Simulation summary

## Hg₂Mg₄SeTe₅ (space group P3m1, trigonal)
DFT-PBEsol results
wavenumber of the lowest-lying optical phonon at the Brillouin zone centre (negative if imaginary): 16.99 1/cm

## Pt₃Ag₂Cu (space group P3̄m1, trigonal)
PET-MAD-S 1.6 (machine-learned potential) results
wavenumber of the lowest-lying optical phonon at the Brillouin zone centre (negative if imaginary): 29.15 1/cm

## NbRuMo₄ (space group Cmm2, orthorhombic)
DFT-PBEsol results
wavenumber of the lowest-lying optical phonon at the Brillouin zone centre (negative if imaginary): -101.6 1/cm

## MgZn₂S₂Se (space group I4̄m2, tetragonal)
DFT-PBEsol results
wavenumber of the lowest-lying optical phonon at the Brillouin zone centre (negative if imaginary): 74.70 1/cm
average high-frequency dielectric constant: 5.714
average κL at 300 K: 12.43 W/(m·K)
κL (⊥ c, 300 K): 13.85 W/(m·K)
mean κ_lat of the monoisotopic crystal at T = 300 K: 12.83 W/(m·K)
directionally averaged long-wavelength refractive index: 2.390

## CaPtN (space group P4₂/mmc, tetragonal)
DFT-HSE06 results
wavenumber of the lowest-lying optical phonon at the Brillouin zone centre (negative if imaginary): 61.58 1/cm

## CrRh₂ (space group Immm, orthorhombic)
MACE-MPA-0 (machine-learned potential) results
remark: not the ground state
wavenumber of the lowest-lying optical phonon at the Brillouin zone centre (negative if imaginary): 135.6 1/cm

## Mg₃Zr₂TiN₆ (space group C2/m, monoclinic)
DFT-PBEsol results
wavenumber of the lowest-lying optical phonon at the Brillouin zone centre (negative if imaginary): 87.02 1/cm

## Hf2TaC3 (space group I4/mmm)
PET-OMAD-S (machine-learned potential) results
wavenumber of the lowest-lying optical phonon at the Brillouin zone centre (negative if imaginary): 128.2 1/cm

## Sr₂CrNbO₆ (space group C2/m, monoclinic), at 2 GPa
MACE-MPA-0 (machine-learned potential) results
remark: not the ground state
wavenumber of the lowest-lying optical phonon at the Brillouin zone centre (negative if imaginary): 44.23 1/cm

## NaSr2LaS4 (space group P2/m)
PET-OMAD-S (machine-learned potential) results
wavenumber of the lowest-lying optical phonon at the Brillouin zone centre (negative if imaginary): 68.36 1/cm

## B19 TiPt (space group Pmma)
DFT-HSE06 results
wavenumber of the lowest-lying optical phonon at the Brillouin zone centre (negative if imaginary): 74.66 1/cm

## L12 ZrAl₃ (space group Pm3̄m, cubic), at 6 GPa
DFT-PBEsol results
wavenumber of the lowest-lying optical phonon at the Brillouin zone centre (negative if imaginary): 232.6 1/cm